{"compound": "cubic Ba2BiTaO6", "space_group": "Fm-3m", "method": "r²SCAN", "electron effective mass [electron masses]": 1.10}
{"compound": "rubidium vanadium bromide RbVBr6", "space_group": "F-43m", "method": "r²SCAN", "remark": "doubtful", "electron effective mass [electron masses]": 1.50}
{"compound": "LiCa2InO4", "space_group": "P2/m", "method": "r²SCAN", "electron effective mass [electron masses]": 0.38}
{"compound": "potassium tantalum niobium oxide K3Ta2NbO9", "space_group": "P-3m1", "method": "MVS", "electron effective mass [electron masses]": 0.44}
{"compound": "PbV2O6", "space_group": "P-31m", "method": "r²SCAN", "remark": "doubtful", "electron effective mass [electron masses]": 2.03}
{"compound": "rhombohedral GST124", "method": "HSE06 with spin–orbit coupling", "electron effective mass [electron masses]": 0.10}
{"compound": "SrMg2V2O8", "space_group": "I41cd", "method": "r²SCAN", "electron effective mass [electron masses]": 12.00}
{"compound": "gold aluminum telluride AuAlTe2", "space_group": "I-42d", "method": "PBEsol", "remark": "doubtful: the gap is so narrow that the bands may be inverted", "electron effective mass [electron masses]": 0.03}
{"compound": "magnesium zinc sulfide MgZnS2", "space_group": "P3m1", "system": "3/3 superlattice", "method": "HSE06", "electron effective mass [electron masses]": 0.23}
{"compound": "cesium copper rhodium chloride CsCuRhCl6", "space_group": "C2", "method": "r2SCAN+rVV10", "electron effective mass [electron masses]": 18.00}
{"compound": "β-magnesium pyrovanadate", "method": "HSE06", "remark": "doubtful", "electron effective mass [electron masses]": 4.15}
{"compound": "RbSnF3", "space_group": "Pmmn", "method": "r2SCAN+rVV10", "electron effective mass [electron masses]": 0.86}
{"compound": "Cu1 S2 Sr1 Te1 Y1", "space_group": "Cmcm", "method": "r2SCAN+rVV10", "electron effective mass [electron masses]": 0.72}
{"compound": "francium thallium scandium chloride Fr2TlScCl6", "space_group": "Fm-3m", "method": "r2SCAN+rVV10", "electron effective mass [electron masses]": 6.70}
{"compound": "Ge1 P4 Sn1 Sr2", "space_group": "I-4", "method": "AM05", "electron effective mass [electron masses]": 0.50}
{"compound": "Li3AgS2", "space_group": "Ibam", "method": "r²SCAN", "electron effective mass [electron masses]": 0.45}
{"compound": "Cl2 I2 Pb1 Sn1", "space_group": "P-1", "method": "LDA", "electron effective mass [electron masses]": 0.36}
{"compound": "K3Ca2BiO6", "space_group": "C2/m", "method": "r²SCAN", "electron effective mass [electron masses]": 0.64}
{"compound": "Cs1 Li2 Rb1 S1 Se1", "space_group": "Amm2", "method": "BLYP+D3", "electron effective mass [electron masses]": 0.35}
{"compound": "delta-cadmium iodate", "method": "r2SCAN+rVV10", "electron effective mass [electron masses]": 1.50}
{"compound": "Cl1 Cu1 S2", "space_group": "C222_1", "method": "LDA", "electron effective mass [electron masses]": 0.78}
{"compound": "zinc-blende boron phosphide", "space_group": "F-43m", "method": "HSE06", "electron effective mass [electron masses]": 0.30, "experiment": "electron mass 0.67 m_e (zincblende, 300 K)"}
{"compound": "zirconium orthosilicate", "space_group": "Pmmm", "method": "r²SCAN", "electron effective mass [electron masses]": 0.70}
{"compound": "manganese tantalum sulfide MnTa2S6", "space_group": "C2/m", "method": "r2SCAN+rVV10", "electron effective mass [electron masses]": 2.70}